Computed values

formula	space group	method	remark	result
LaScPd2InGa	Cm	DFT-PBEsol	-	unit cell volume 246.6 Å³; number of formula units Z 2
SrTaNiAs$_2$	F222, No. 22	DFT-r2SCAN	-	unit cell volume 414.1 Å³; number of atoms in the cell 20
TiCrRhZn	F-43m, No. 216	DFT-r2SCAN	-	unit cell volume (Z = 4) 225.1 Å³
Ca$_2$PdSn	P4/mmm, No. 123	PET-OMAD-S (machine-learned potential)	-	unit cell volume (Z = 1) 94.95 Å³
Ba$_4$Fe$_2$PtO$_{10}$	Cmce, No. 64	r2SCAN+U	-	unit cell volume (68 atoms) 996.9 Å³; volume per atom 14.66 Å³
PaNBr	R-3m	optB86b-vdW	-	unit cell volume (hexagonal axes, Z = 6) 395.3 Å³
CuHg2AlSe4	Cm	SG4	-	unit cell volume 395.6 Å³; number of atoms in the cell 16
Hg$_2$WO$_4$	C2/c, No. 15	DFT-PBEsol	-	unit cell volume (Z = 4) 450.8 Å³
Sc$_3$SnO	Pm-3m, No. 221	r2SCAN+rVV10	-	unit cell volume (5 atoms) 86.30 Å³
Tl$_2$SrSb$_4$O$_{12}$	R-3, No. 148	r2SCAN+rVV10	-	unit cell volume (hexagonal axes, 57 atoms) 904.6 Å³
CoGa$_3$	P4$_2$/mnm, No. 136	BLYP	-	unit cell volume (Z = 4) 272.5 Å³; volume per atom 17.03 Å³
Ta$_3$AlB$_8$	P6/mmm, No. 191	PET-OMAD-S (machine-learned potential)	-	unit cell volume 107.2 Å³; number of formula units Z 1; volume per atom 8.930 Å³
CaIr$_2$Al$_2$	P4/mbm, No. 127	DFT-r2SCAN	-	unit cell volume (10 atoms) 161.9 Å³; volume per atom 16.19 Å³
TiZnSb	P4/nmm, No. 129	DFT-r2SCAN	-	unit cell volume (Z = 2) 114.5 Å³
Cu$_2$SnSiF$_{12}$	P-1, No. 2	SevenNet-0 (machine-learned potential)	-	unit cell volume 208.7 Å³; number of atoms in the cell 16
Ge$_2$SnTiO$_6$	P4mm, No. 99	WC	-	unit cell volume (Z = 1) 128.8 Å³
Sc3CoRu2	P4/mmm	DFT-r2SCAN	-	unit cell volume (6 atoms) 96.36 Å³
SrMg$_5$Sb$_4$	P-3m1, No. 164	DFT-r2SCAN	-	unit cell volume (10 atoms) 282.7 Å³
face-centered cubic Ir	-	DFT (LDA)	-	unit cell volume (4 atoms) 55.33 Å³
WMoSe$_2$S$_2$	P3m1, No. 156	PBE+D3(BJ)	-	unit cell volume 111.0 Å³; number of formula units Z 1; volume per atom 18.49 Å³
AlInW$_2$O$_8$	P-3m1, No. 164	PET-OMat-S (machine-learned potential)	-	unit cell volume 208.1 Å³; number of atoms in the cell 12; volume per atom 17.35 Å³
Ba$_2$RuNbO$_6$	P4/mmm, No. 123	DFT-PBE	-	unit cell volume (Z = 1) 136.0 Å³; volume per atom 13.60 Å³
(HNO3)(XeF2)	Pnma	r2SCAN+rVV10	-	unit cell volume 445.8 Å³; number of atoms in the cell 32
Ta$_5$W	P4/mmm, No. 123	r2SCAN+SOC	-	unit cell volume (6 atoms) 105.8 Å³
Mg$_2$Sn$_3$Se$_8$	P-3m1, No. 164	r2SCAN+rVV10	-	unit cell volume 320.4 Å³; number of formula units Z 1
rock-salt CaS	Fm-3m	DFT-PBE	-	unit cell volume 186.4 Å³; number of formula units Z 4; volume per atom 23.30 Å³
Pt4SiGe3	Pm	DFT-r2SCAN	-	unit cell volume (8 atoms) 128.8 Å³; volume per atom 16.10 Å³
LuInF$_6$	Fm-3m, No. 225	DFT-r2SCAN	-	unit cell volume 593.0 Å³; number of atoms in the cell 32
W$_2$Co$_6$AlCu$_3$	I4mm, No. 107	DFT-PBEsol	-	unit cell volume 278.3 Å³; number of atoms in the cell 24
Mg$_3$(BO$_3$)$_2$	Pnnm, No. 58	r2SCANh	-	unit cell volume (22 atoms) 202.4 Å³
AgPd$_2$Sn	F-43m, No. 216	RPBE	-	unit cell volume 285.0 Å³; number of atoms in the cell 16
SnMo$_3$S$_8$	Imm2, No. 44	GFN1-xTB (tight binding)	doubtful: it relaxed to a cell whose proportions differ from the given one's by over 8%	unit cell volume (Z = 2) 433.9 Å³